First-principles data

Task: estimate the r²SCAN result for the vacancy–Hf complex ($\mathrm{V_{Si}}$–$\mathrm{Hf_{Si}}$) in beta-Si$_3$N$_4$ (remark: Hf_Si–v_Si(0) can rearrange into a lower defect; the host may rearrange around Hf_Si–v_Si(0); the host may rearrange around Hf_Si–v_Si(-1); Hf_Si–v_Si can rearrange into a lower defect).
Answer: trap level E$_t$ − E$_v$ (0/-) 0.94 eV

Task: estimate the r²SCAN result for O vacancy in α-SnO [P4/nmm].
Answer: trap level E$_t$ − E$_v$ (2+/0) 0.05 eV

Task: estimate the r2SCAN with HSE06 band edges result for interstitial Zr in HfZrO4 [P21] (remark: further charges may be stable).
Answer: trap level E$_t$ − E$_v$ (3+/2+) 3.55 eV, trap depth E$_c$ − E$_t$ (3+/2+) 2.15 eV, trap level E$_t$ − E$_v$ (2+/+) 3.73 eV and trap depth E$_c$ − E$_t$ (2+/+) 1.98 eV

Q: What does HSE give for Li on Hg's site in Cu2HgGeSeS3 [Cm]?
A: The trap level E$_t$ − E$_v$ (0/-) is 0.04 eV and the trap depth E$_c$ − E$_t$ (0/-) is 0.90 eV.

Task: estimate the HSE result for an As monovacancy in CaAl2Si2-type BaMg$_2$As$_2$ [P$\bar{3}$m1] (remark: further charges may be stable).
Answer: trap level E$_t$ − E$_v$ (3+/2+) 0.01 eV, trap depth E$_c$ − E$_t$ (3+/2+) 1.66 eV, trap level E$_t$ − E$_v$ (2+/+) 0.45 eV, trap depth E$_c$ − E$_t$ (2+/+) 1.22 eV, trap level E$_t$ − E$_v$ (+/0) 1.64 eV and trap depth E$_c$ − E$_t$ (+/0) 0.03 eV

Task: estimate the HSE result for a F-on-O substitution in orthorhombic KCa$_4$(BO$_3$)$_3$ [Ama2] (at (0.25, 0.03, 0.59) on the 4b Wyckoff position).
Answer: trap level E$_t$ − E$_v$ (+/-) 5.16 eV and trap depth E$_c$ − E$_t$ (+/-) 1.33 eV

Task: estimate the r2SCAN with HSE06 band edges result for a W monovacancy in double perovskite Ca$_2$MgWO$_6$ (remark: further charges may be stable).
Answer: trap level E$_t$ − E$_v$ (2-/4-) 3.14 eV and trap depth E$_c$ − E$_t$ (2-/4-) 1.71 eV

Q: What does HSE give for a vacancy of Si next to interstitial O in zinc-blende SiGe [F-43m] (an ordered alloy) (remark: v_Si–O_i(-1) can rearrange into a lower defect; v_Si–O_i(-2) can rearrange into a lower defect)?
A: The trap level E$_t$ − E$_v$ (-/2-) is 0.86 eV and the trap depth E$_c$ − E$_t$ (-/2-) is 0.24 eV.

Task: estimate the DD-RSH-CAM result for Al on the N site in monoclinic YAl$_7$N$_8$ [Cm] (site at 0.7 0 0.01, multiplicity 2, Wyckoff letter a).
Answer: trap level E$_t$ − E$_v$ (0/-) 3.58 eV, trap depth E$_c$ − E$_t$ (0/-) 1.65 eV, trap level E$_t$ − E$_v$ (-/2-) 4.06 eV and trap depth E$_c$ − E$_t$ (-/2-) 1.17 eV

Q: What does r2SCAN with HSE06 band edges give for an O monovacancy in orthorhombic ZrO$_2$ [Pca2$_1$] (site at 0.13 0.43 0.36, multiplicity 4, Wyckoff letter a) (remark: further charges may be stable)?
A: The trap level E$_t$ − E$_v$ (-/2-) is 4.91 eV and the trap depth E$_c$ − E$_t$ (-/2-) is 0.59 eV.

Q: What does HSE give for an Al-on-Zn substitution in tetragonal ZnGa$_2$GeN$_4$ [I$\bar{4}$2m]?
A: The trap level E$_t$ − E$_v$ (+/0) is 2.96 eV and the trap depth E$_c$ − E$_t$ (+/0) is 0.03 eV.

Q: What does HSE give for Mo on the Er site in monoclinic ErMoO$_4$F [P2$_1$/c] (remark: 4f levels left out)?
A: The trap level E$_t$ − E$_v$ (3+/2+) is 1.34 eV, the trap depth E$_c$ − E$_t$ (3+/2+) is 3.90 eV, the trap level E$_t$ − E$_v$ (2+/+) is 2.36 eV, the trap depth E$_c$ − E$_t$ (2+/+) is 2.87 eV, the trap level E$_t$ − E$_v$ (+/0) is 2.87 eV and the trap depth E$_c$ − E$_t$ (+/0) is 2.37 eV.